La6Ge3TeS2 in C2/m
functional: r2SCAN+rVV10
formation energy from the elements: -1.62 eV/atom

Ba3As14(010) [P2_1/c]/BN(110) [F-43m] interface
functional: r2SCAN+rVV10 with HSE06 band edges
valence band offset of the film with respect to the substrate: 2.03 eV
conduction band offset of the film with respect to the substrate: -2.01 eV

MgNi3N in Pm-3m
functional: r²SCAN
avg. Bader vol. (Mg): 5.3 Å³
avg. Bader vol. (Ni): 13.5 Å³
avg. Bader vol. (N): 8.0 Å³

Ag(110) [Fm-3m]/SrP(10-10) [P-62m] interface
functional: r2SCAN+rVV10
shortest film–substrate distance: 2.48 Å
interfacial dipole: 1.38 eV

Sr2CuZn5 in Cmcm, No. 63
functional: r²SCAN
copper 3d occupation number per atom: 9.9
mean energy of the filled copper 3d states measured from the Fermi level: -2.80 eV
zinc 3d occupation number per atom: 10
mean energy of the filled zinc 3d states measured from the Fermi level: -7.37 eV

Tl2SrSb4Si4O20 in P-31m, No. 162, temperature: 300
functional: r2SCAN+rVV10
maximum directional lattice thermal conductivity at 300 K from the Boltzmann transport equation with r2SCAN: 11.72 W/m·K
lattice contribution to the thermal conductivity at 300 K (directional average, single isotope per element, r2SCAN + BTE): 8.25 W/m·K
four-phonon contribution to the total scattering rate of heat-carrying phonons at 300 K (BTE, r2SCAN): 9.0 %
mean free path above which phonons carry half of the heat at 300 K (Boltzmann transport, r²SCAN): 18.1 nm
lattice contribution to the thermal conductivity along a at 300 K (Boltzmann transport, r2SCAN functional): 11.72 W/m·K
κph(300 K) parallel to b from the Peierls–Boltzmann equation at the r²SCAN level: 11.72 W/m·K

Mn2O(BO3) in P2_1/c, No. 14, (1 1 -1) face, terminated by O over OB
functional: r2SCAN+U
local moment on the manganese atoms nearest the surface: 3.99 μB

Ga4TeSe2S in Cm, No. 8
functional: HSE06+D3(BJ)
hole effective mass (harmonic mean over directions): 0.325 m_0
Voigt–Reuss–Hill shear modulus: 23.27 GPa
VRH Young's modulus: 57.34 GPa
highest Gamma-point phonon wavenumber of the calculated cell: 327.2 cm^-1
Poisson's ratio (Hill): 0.232

NaBr·2H2O in P21/c, holes
functional: HSE06 + spin-orbit coupling
remark: The holes are so heavy that they may hop rather than move in bands, which the calculation assumes
largest ratio of power factor to scattering time at 300 K: 3.3 ×10¹⁰ W/(m K² s)
largest ratio of power factor to scattering time at 600 K: 3.2 ×10¹⁰ W/(m K² s)
largest ratio of power factor to scattering time at 900 K: 3.2 ×10¹⁰ W/(m K² s)

Zr4Au2In5 in P2/m
functional: r²SCAN
formation energy from the elements: -0.47 eV/atom

C24H36N2O4S2 in P-1, No. 2
functional: r2SCAN+rVV10
average volume per atom: 8.7 Å^3/atom

AgAs3 in R-3m, No. 166
functional: OFR2
average DOS within approximately ±0.2 eV of the Fermi level: 0.475 states/eV per atom
Fermi velocity averaged over the Fermi surface: 8.976 10⁵ m/s

CsAcMo2O8 in P-3m1, No. 164
functional: r²SCAN
phonon cutoff frequency: 967 cm^-1
highest zone-center longitudinal optical phonon frequency: 967 cm^-1
phonon band centre: 325 cm^-1
Debye temperature from the mean lattice vibrational frequency: 623 K
widest gap in the phonon density of states: 418 cm^-1
zero-point energy correction: 60.4 meV per atom

P63/mmc Ti2GaC(0001) on P4/nmm BiOI(001)
functional: r2SCAN+rVV10
shortest film–substrate distance: 2.70 Å

zincite (zinc(II) oxide), electron transport
functional: HSE06 + spin-orbit coupling
thermoelectric power (TEP) at 900 K with doping of 1e+18 per cubic centimetre: -461 uV/K
thermoelectric power (TEP) at 900 K with doping of 1e+19 per cubic centimetre: -267 uV/K
thermoelectric power (TEP) at 900 K with doping of 1e+20 per cubic centimetre: -104 uV/K

Gd(NO3)3·6H2O in P-1, No. 2
functional: r2SCAN+rVV10
n-type DOS effective mass: 8.5 m_0
conduction-band effective DOS at 300 K: 6.2e+20 cm⁻³
spacing of the two lowest conduction bands in the spin channel of the CBM: 0.08 eV
ΔE from CBM to opposite-spin CBM: 0.01 eV
effective mass of a hole (m*h): 39 m_0
valence-band density-of-states effective mass: 12 m_0

SbSBr (antimony sulfide bromide) in Pnma, No. 62
functional: r2SCAN+rVV10
electron effective mass me* along the b direction: 0.26 m_0
electron effective mass along [001]: 0.54 m_0
electron effective mass along a: 1.8 m_0

AgGaGeO4 in I-4, No. 82, at a temperature of 600 K
functional: r²SCAN
ω at 50% κph accumulation (100 nm grains): 49 cm^-1
ω at 90% κph accumulation (100 nm grains): 191 cm^-1

Pd6Se in Pnma, No. 62
functional: r²SCAN
density: 10.67 g cm⁻³
energy relative to the most stable decomposition products: 80 meV per atom
E_coh per atom: 3.91 eV/atom
total DOS at the Fermi energy: 0.67 per eV per atom

SrCaSe6 in P-4, No. 81
functional: PBEsol
K0: 43 GPa

C12H18Cd2Cl4N6Te2 in P-1
functional: PET-OMAD-S+D3(BJ) (machine-learned potential)
average volume per atom: 12.1 Å^3/atom

amorphous silicon magnesium titanium oxynitride (Si0.61Mg0.29Ti0.1O1.022N0.459)
functional: r²SCAN
remark: a learned potential made the glass
per-atom formation energy: -2.322 eV/atom

Sr2Zn3In6 in P-62m, No. 189
functional: r²SCAN
imaginary part of the interband dielectric function at 0.5 eV: 34
imaginary part of the interband dielectric function at 0.75 eV: 37
imaginary part of the interband dielectric function at 1 eV: 34
imaginary part of the interband dielectric function at 1.25 eV: 36
imaginary part of the interband dielectric function at 1.5 eV: 28
imaginary part of the interband dielectric function at 2 eV: 32

KCuTe in P-6m2, No. 187
functional: r2SCAN+rVV10
n-type DOS effective mass: 0.22 m_0
conduction-band effective DOS at 300 K: 2.7e+18 cm⁻³
energy of the next conduction band above the lowest one: 1.29 eV
effective mass of a hole (m*h): 0.41 m_0
valence-band density-of-states effective mass: 1.1 m_0
effective DOS Nv (T = 300 K): 3.1e+19 cm⁻³

Ba3(BO3)Br3 in P-1, No. 2
functional: r2SCAN+rVV10
elastic constant C11: 49.0 GPa
elastic constant C12: 24.6 GPa
elastic constant C13: 31.5 GPa
elastic constant C22: 65.2 GPa
elastic constant C23: 24.8 GPa
elastic constant C33: 59.5 GPa

Cs2PdS2 in Immm, No. 71
functional: PBEsol
K0: 35 GPa

Cs2CeTe3O12 in R-3m, No. 166
functional: r²SCAN
tellurium 5s occupation number per atom: 0.7
barycentre of the filled part of the Te 5s band referenced to the valence band edge Ev: -9.59 eV
tellurium 5p occupation number per atom: 1.2
barycentre of the filled part of the Te 5p band referenced to the valence band edge Ev: -5.50 eV
oxygen 2p occupation number per atom: 5.0
barycentre of the filled part of the O 2p band referenced to the valence band edge Ev: -2.13 eV

CoRhAs2 in P2_1/m, No. 11
functional: r²SCAN
formation energy from the elements: -0.35 eV/atom

Mo2VSnSe8 in P3m1, No. 156
functional: TM
remark: doubtful: it includes the strain energy of another functional's geometry
formation energy from the elements: -0.46 eV/atom

Pd2AuZn6 in P-62m
functional: r²SCAN
Pd 4d PDOS at EF (states/eV/Pd atom): 0.21
Au 5d PDOS at EF (states/eV/Au atom): 0.072
Zn 3d PDOS at EF (states/eV/Zn atom): 0.006

Ni2InP in Pmmn, No. 59
functional: r²SCAN
unscreened Drude ħω_p: 4.89 eV
lowest bare plasma energy over all polarisations: 3.54 eV
lowest plasmon energy ħω_pl: 17.48 eV
solar absorptance at zero transmittance: 41 %
daylight transmittance of a 10 nm film: 24 %
hyperbolic bandwidth: 0.00 eV

Mg2Ir2AgZn5 in P4/mbm, No. 127
functional: r²SCAN
electronic density of states N(EF) with SO coupling: 0.22 per eV per atom